DFT results

| compound | space group | functional | result |
|---|---|---|---|
| ordered In0.25Al0.5Ga0.25As0.5Sb0.5 | Pm, monoclinic | HISS | conventional cell volume 214.8 Å³; number of atoms in the cell 8 |
| YRuIn5 | P4/mmm, tetragonal | MS1 | unit cell volume (Z = 1) 159.0 Å³ |
| tungsten | - | WC | unit cell volume 31.65 Å³; number of atoms in the cell 2 |
| Na3CuH4 | I-42m, tetragonal | HSE06 | unit cell volume (16 atoms) 216.5 Å³; volume per atom 13.53 Å³ |
| TlUF6 | Fm-3m, cubic | r²SCAN+rVV10 | cell volume (32 atoms) 898.2 Å³ |
| RbMnTi2O6 | Immm, orthorhombic | r2SCAN | unit cell volume (40 atoms) 559.6 Å³ |
| ordered Mg0.4Cd0.2Zn0.4Se | R3m, rhombohedral | PBEsol | volume of the unit cell (hexagonal axes, 30 atoms) 751.5 Å³; volume per atom 25.05 Å³ |
| Mg2In2Se4S | P-3m1, trigonal | HSE06 | unit cell volume 236.2 Å³; number of atoms in the cell 9; volume per atom 26.24 Å³ |
| HfWO4 | C2/m, monoclinic | PBE | cell volume 309.3 Å³; number of atoms in the cell 24; volume per atom 12.89 Å³ |
| CdGeO3 | R-3c | PBEsol | cell volume V (hexagonal axes, Z = 6) 311.6 Å³ |
| TaPt3 | Pm-3m, cubic | PET-OMat-S (machine-learned potential) | volume of the conventional unit cell 63.75 Å³; number of formula units Z 1 |
| Ba2CdGeO5 | Pmm2, orthorhombic | r2SCAN | volume of the conventional unit cell (Z = 1) 151.9 Å³ |
| silver niobate | Pm-3m, cubic | PBEsol | volume of the conventional unit cell 61.55 Å³; number of atoms in the cell 5 |
| ordered MgHf0.5Zr0.5O3 | P4/mmm, tetragonal | r2SCAN | cell volume V 134.7 Å³; number of atoms in the cell 10; volume per atom 13.47 Å³ |
| tungsten pentoxide | P2/m, monoclinic | r²SCAN+U | conventional cell volume (14 atoms) 188.3 Å³ |
| Nb5Ni | Cmmm | MACE-MPA-0 (machine-learned potential) | unit cell volume 204.1 Å³; number of formula units Z 2 |